tetragonal Ca2YAg3 in P4/mmm
functional: r2SCAN
PDOS(EF) of calcium 3d orbitals per eV per atom of Ca: 0.75
PDOS(EF) of yttrium 4d orbitals per eV per atom of Y: 0.87
PDOS(EF) of silver 4d orbitals per eV per atom of Ag: 0.041

triclinic C9H13FN6O3 in P-1
functional: r2SCAN+rVV10
Vzz at the F nucleus: 28.5 ×10²¹ V/m²
ηQ(F): 0.09